We ran r2SCAN meta-GGA on BaRh$_2$SnSb (No. 129) and found that its E above hull is 29 meV per atom, its cohesive energy E$_c$ is 4.46 eV per atom, its D(E$_F$) is 0.75 per eV per atom, its γ$_{band}$ is 8.90 mJ/(mol K²), its ρ$_{calc}$ is 8.35 g cm⁻³ and its formation enthalpy with spin-orbit coupling is -0.715 eV per atom.